Calculated properties

cubic GaAs(110)/tetragonal AlInAs2(112) [zincblende (110)] stack, coincidence cell 2 by r2SCAN+rVV10 -> reversible work per unit area to separate the interface into two free surfaces 1.64 J m-2, minimum distance across the interface 2.46 Å, interfacial dipole step Δ_dip 0.09 eV
Ccce AuSn4(001) on R-3m Al4C3(0001) by r2SCAN+rVV10 (remark: this method failed a lab check: work of separation) -> work per unit area to separate the interface into two free surfaces 0.65 J m-2
Fm-3m TaC(100) on Pmn21 Cu2ZnSiS4(110) by r2SCAN+rVV10 (remark: this method failed a lab check: work of separation) -> work per unit area to separate the interface into two free surfaces 0.70 J m-2
tetragonal AgInS2(110)/tetragonal AgAlSe2(110) stack, coincidence cell 2 by r2SCAN+rVV10 -> reversible work per unit area to separate the interface into two free surfaces 1.17 J m-2, minimum distance across the interface 2.25 Å, interfacial dipole step Δ_dip -0.07 eV
P-3m1 MgI2(0001) on F-43m CdS(111)A by r2SCAN+rVV10 -> work per unit area to separate the interface into two free surfaces 0.28 J m-2, minimum interfacial distance 3.35 Å, interface dipole (ID) -0.54 eV
hexagonal Ru(0001)/hexagonal MoSe2(0001) stack by r2SCAN+rVV10 (remark: this method failed a lab check: work of separation) -> work per unit area to separate the interface into two free surfaces 1.45 J m-2
tetragonal Rb2HgO2(001)/cubic BaSnO3(100) stack, coincidence cell 2 by r2SCAN+rVV10 -> work per unit area to separate the interface into two free surfaces 0.490 J m-2, minimum interfacial distance 2.07 Å, interface dipole (ID) -2.08 eV
cubic InSb(110)/tetragonal PbTiO3(100) stack by r2SCAN+rVV10 -> work per unit area to separate the interface into two free surfaces 0.419 J m-2, minimum interfacial distance 2.13 Å, interface dipole (ID) 0.0497 eV
Al3Sc(111)/Sr-ended SrVO3(001) interface by r2SCAN+rVV10 (remark: this method failed its lab check) -> reversible work per unit area to separate the interface into two free surfaces 0.99 J m-2, effective work of adhesion min(W_sep, 2γ_metal) 0.99 J m-2, contact angle θ 110 °
cubic RbMnF3(111)/orthorhombic SrCO3(001) stack by r2SCAN+rVV10 -> work per unit area to separate the interface into two free surfaces 0.843 J m-2, minimum interfacial distance 2.02 Å, interface dipole (ID) 2.01 eV
4H-CdBr2(0001) [4H polytype]/hexagonal ScAl3C3(0001) stack by r2SCAN+rVV10 -> work per unit area to separate the interface into two free surfaces 0.624 J m-2, minimum interfacial distance 2.95 Å
tetragonal MnIr(112)/cubic LiBr(110) stack by r2SCAN+rVV10 (remark: this method failed a lab check: work of separation) -> work per unit area to separate the interface into two free surfaces 0.962 J m-2
hexagonal BN(0001)/trigonal SrMg2Sb2(0001) stack by r2SCAN+rVV10 -> work per unit area to separate the interface into two free surfaces 0.30 J m-2, minimum interfacial distance 3.24 Å, interface dipole (ID) -0.57 eV
P63/mmc La(0001) on P-4m2 InGaSb2(100) [zincblende (110)] by r2SCAN+rVV10 (remark: this method failed a lab check: work of separation) -> work per unit area to separate the interface into two free surfaces 1.89 J m-2
rhombohedral Zr3O(0001)/orthorhombic InGaN2(010) [wurtzite (10-10)] stack by r2SCAN+rVV10 (remark: this method failed a lab check: work of separation) -> work per unit area to separate the interface into two free surfaces 3.88 J m-2
Cu(111) on Ti-ended CaTiO3(010) (orthorhombic perovskite structure) by r2SCAN+rVV10 (remark: this method failed a lab check: a work of adhesion's change between two substrates) -> reversible work per unit area to separate the interface into two free surfaces 1.16 J m-2, effective work of adhesion min(W_sep, 2γ_metal) 1.16 J m-2, contact angle θ 112 °
orthorhombic ZrPtGe(100)/tetragonal AlInP2(001) [zincblende (100)] stack by r2SCAN+rVV10 (remark: this method failed a lab check: work of separation) -> work per unit area to separate the interface into two free surfaces 2.76 J m-2
monoclinic LaNbO4(22-1)/tetragonal SrMoO4(112) stack by r2SCAN+rVV10 -> work per unit area to separate the interface into two free surfaces 1.86 J m-2, minimum interfacial distance 2.51 Å, interface dipole (ID) 0.19 eV
Pd(001)/YF3(111) interface by r2SCAN+rVV10 (remark: this method failed a lab check: a work of adhesion's change between two substrates) -> reversible work per unit area to separate the interface into two free surfaces 0.66 J m-2, effective work of adhesion min(W_sep, 2γ_metal) 0.66 J m-2, contact angle θ 133 °
Pm-3m TaIr3(100) on P-3m1 NiTe2(0001) by r2SCAN+rVV10 -> work per unit area to separate the interface into two free surfaces 2.68 J m-2, minimum interfacial distance 2.54 Å, work function difference (TaIr3 minus NiTe2) 0.423 eV
monoclinic SrSiO3(10-1)/hexagonal CdS(11-20) stack by r2SCAN+rVV10 -> work per unit area to separate the interface into two free surfaces 0.60 J m-2, minimum interfacial distance 2.20 Å, interface dipole (ID) -0.86 eV
Ga(010)/MoB2(01−12) interface by r2SCAN+rVV10 -> reversible work per unit area to separate the interface into two free surfaces 2.80 J m-2, contact angle θ 0 °, separation between the metal and substrate slabs 1.40 Å
skutterudite IrAs3(110)/orthorhombic BaGeO3(001) stack by r2SCAN+rVV10 -> work per unit area to separate the interface into two free surfaces 0.63 J m-2, minimum interfacial distance 2.02 Å, interface dipole (ID) 1.66 eV
orthorhombic Sr2Sn(001)/cubic GaP(100) stack by r2SCAN+rVV10 -> work per unit area to separate the interface into two free surfaces 1.24 J m-2, minimum interfacial distance 2.57 Å, interface dipole (ID) -1.62 eV
orthorhombic SrCO3(101)/monoclinic BiVO4(010) stack by r2SCAN+rVV10 -> work per unit area to separate the interface into two free surfaces 0.760 J m-2, minimum interfacial distance 2.39 Å, interface dipole (ID) -1.03 eV
orthorhombic YF3(101)/monoclinic Zn3Mo2O9(001) stack by r2SCAN+rVV10 -> work per unit area to separate the interface into two free surfaces 0.873 J m-2, minimum interfacial distance 1.98 Å, interface dipole (ID) -0.980 eV
cubic NaF(100)/hexagonal LaBr3(10-10) stack, coincidence cell 2 by r2SCAN+rVV10 -> work per unit area to separate the interface into two free surfaces 0.122 J m-2, minimum interfacial distance 3.04 Å, interface dipole (ID) 0.227 eV
orthorhombic ScAlN2(100) [wurtzite (11-20)]/rhombohedral CrCl3(0001) stack by r2SCAN+rVV10 -> work per unit area to separate the interface into two free surfaces 0.59 J m-2, minimum interfacial distance 2.70 Å, interface dipole (ID) -1.86 eV
I4/mmm Na4OI2(001) on Pm-3m Sr3BiN(100) by r2SCAN+rVV10 -> work per unit area to separate the interface into two free surfaces 0.352 J m-2, minimum interfacial distance 2.64 Å, interface dipole (ID) 0.204 eV
α-Al(111)/tetragonal CuAl2(110) stack by r2SCAN+rVV10 -> work per unit area to separate the interface into two free surfaces 2.02 J m-2, minimum interfacial distance 2.67 Å, work function difference (Al minus CuAl2) -0.37 eV
cubic AcH2(110)/cubic ZnSe(110) stack by r2SCAN+rVV10 (remark: this method failed a lab check: work of separation) -> work per unit area to separate the interface into two free surfaces 1.11 J m-2
Cmcm Nb2B3(010) on P21/c HfO2(11-1) by r2SCAN+rVV10 (remark: this method failed a lab check: work of separation) -> work per unit area to separate the interface into two free surfaces 2.16 J m-2